Calculations on BiP₆Y₅ in #12 with DFT (r2SCAN) yield an Y 4d orbital occupancy per atom of 1.9, a Bi 6s orbital occupancy per atom of 1.9, a Bi 6s-band center vs. VBM (occupied states) of -10.30 eV, a Bi 6p orbital occupancy per atom of 2.3, a P 3p orbital occupancy per atom of 4.0 and a P 3p-band center vs. VBM (occupied states) of -2.18 eV.
With DFT (r2SCAN), we obtain for Ag₄Al₂Ga in #156 an Al 3p orbital occupancy per atom of 2.4 and an aluminum 3p band centre (filled states only, Fermi level at zero) of -4.11 eV.
With r2SCAN+rVV10, we obtain for La₈Sb₃Si₃ in #5 a La 5d orbital occupancy per atom of 2.1, a lanthanum 5d band centre (filled states only, Fermi level at zero) of -2.07 eV, a La 4f orbital occupancy per atom of 0.1, a lanthanum 4f band centre (filled states only, Fermi level at zero) of -1.54 eV, a Si 3p orbital occupancy per atom of 3.0 and a silicon 3p band centre (filled states only, Fermi level at zero) of -1.56 eV.
With r2SCAN+U, we obtain for cobalt(III) oxide in #148 a Co 3d orbital occupancy per atom of 7.2, a Co 3d-band center vs. VBM (occupied states) of -2.06 eV, an O 2p orbital occupancy per atom of 4.9 and an O 2p-band center vs. VBM (occupied states) of -3.60 eV.